Calculated properties

We ran r2SCAN+rVV10 on WTc6Pt (space group Fm-3m) and found that its net magnetic moment is 0.00 μB per formula unit.
We ran DFT (PBEsol) on Zr₂Ti₂Cu₃ (space group P6/mmm, No. 191) and found that its total spin moment per formula unit is 0.00 μB.
We ran r2SCAN meta-GGA on Mg₁₅Ti₁₆OsO₄₈ (space group R3, No. 146) and found that its total magnetic moment is 0.00 μB per formula unit.
We ran r2SCAN meta-GGA on CoNiAl6 (space group Pmc21) and found that its magnetic moment is 0.00 μB/formula unit.
We ran r2SCAN+rVV10 on Cs₂₀Ag₈BiAu₂Ta₉Te₄₀ (space group F222, No. 22) and found that its net magnetic moment is 0.00 μB/formula unit.
We ran LDA (VWN) on ScTiFe4 (space group F-43m) (remark: doubtful) and found that its total magnetic moment is 5.76 μB/formula unit.
We ran r2SCAN meta-GGA on Sr₄O₂(SO₄)S (space group P1̄, No. 2) and found that its net magnetic moment is 0.00 μB/formula unit.
When wolframite-type NiMoO₄ (space group P2/c, No. 13) is calculated with r2SCAN+U, the total spin moment is 0.00 μB per formula unit.
When bilayer ruthenate Ca₃Ru₂O₇ is calculated with r2SCAN+rVV10 (remark: the magnetic order is undecided), the total magnetic moment is 4.00 μB/formula unit.
We ran r2SCAN+rVV10 on Rb₃LuF₆ (space group I4/mmm, No. 139) and found that its total magnetic moment per formula unit is 0.00 μB.
When Pb₁₈PdTiO₂₂ (space group I4, No. 79) is calculated with HSE06+D3, the magnetic moment is 0.00 μB/formula unit.
We ran r2SCAN meta-GGA on GdIn₃ (space group Pm3̄m, No. 221) and found that its net moment per formula unit is 0.00 μB.
When Sr₄Ce₄O₁₁(O₂) (space group Pm, No. 6) is calculated with r2SCANh, the magnetic moment is 0.00 μB per formula unit.
We ran r2SCAN+U on scheelite SrWO₄ and found that its net moment is 0.00 μB/formula unit.
We ran mBEEF on CrSb3Se6S2 (space group C2/m) (remark: another spin order may be lower) and found that its total magnetic moment is 2.14 μB per formula unit.
We ran r2SCAN+U on Sr₂CrO₄Cl (space group Pbcm, No. 57) (remark: the magnetic order is undecided) and found that its total spin moment is 1.00 μB per formula unit.
When Co₅NiAl₆ (space group Immm, No. 71) is calculated with HSE06 hybrid DFT (remark: another spin order may be lower), the magnetic moment per formula unit is 3.87 μB.
When Ta₂Mn₄GeSi (space group P4/mmm, No. 123) is calculated with BEEF-vdW (remark: another spin order may be lower), the net moment is 1.39 μB/formula unit.
When CuNbS2 (space group P63mc) is calculated with r2SCAN meta-GGA, the net magnetic moment is 0.00 μB per formula unit.
When natalyite (NaVSi₂O₆) is calculated with RPBE (remark: in its own antiferromagnetic order), the magnetic moment per formula unit is 0.00 μB.
We ran r2SCAN+rVV10 on RuNF₂ (space group C2/c, No. 15) and found that its magnetic moment per formula unit is 0.00 μB.
When SrCaCo4O8 (space group Imm2) is calculated with PBE+U, the net magnetic moment per f.u. is 0.00 μB.
When Mn₃PtPdNi₇ (space group Pmmm, No. 47) is calculated with DFT (PBEsol) (remark: another spin order may be lower), the net moment is 14.06 μB/formula unit.
We ran r2SCAN meta-GGA on Pt2In3 (space group P-3m1) and found that its total spin moment per formula unit is 0.00 μB.
We ran r2SCAN+D3 on BaPtCl₅ (space group P4̄m2, No. 115) and found that its net magnetic moment per f.u. is 0.00 μB.
We ran r2SCAN meta-GGA on SiO2N (space group Imma) and found that its net magnetic moment is 0.00 μB per formula unit.
When Ni₂CuAl (space group Fm3̄m, No. 225) is calculated with r2SCAN meta-GGA, the magnetic moment is 0.31 μB per formula unit.
We ran r2SCAN meta-GGA on TlTe2O6 (space group C2/m) and found that its magnetic moment is 0.00 μB per formula unit.
When TiMoS₃Te (space group P3m1, No. 156) is calculated with DFT (PBEsol), the total spin moment is 0.31 μB/formula unit.
When GeV₂O₆ (space group C2/m, No. 12) is calculated with r2SCAN+U, the net magnetic moment per f.u. is 0.00 μB.
We ran HSE06 hybrid DFT on SrTeO₃ (space group P2₁/c, No. 14) and found that its magnetic moment is 0.00 μB per formula unit.
We ran r2SCAN meta-GGA on YW4B (space group Cm) (remark: the magnetic order is undecided) and found that its magnetic moment per formula unit is 0.00 μB.